DFT results

Task: estimate the DFT-r2SCAN result for Y$_{6}$Mg$_{2}$ON [Fm-3m].
Answer: bare plasma frequency ω$_{pl}$ 2.35 eV, root mean square (RMS) electron velocity on the Fermi surface 3.27 ×10⁵ m/s and ρ·λ 30.7 ×10⁻¹⁶ Ω m²

Q: What does DFT-r2SCAN give for Sr$_{2}$CaCu$_{4}$O$_{8}$ [Cmmm]?
A: The bare plasma frequency ω$_{pl}$ is 3.32 eV, the root mean square (RMS) electron velocity on the Fermi surface is 4.92 ×10⁵ m/s, the ρ·λ is 23.5 ×10⁻¹⁶ Ω m², the plasma frequency along the direction where it is lowest is 0.69 eV, the maximum Drude plasma frequency is 4.75 eV and the resistivity–mean free path product along the best axis is 11.7 ×10⁻¹⁶ Ω m².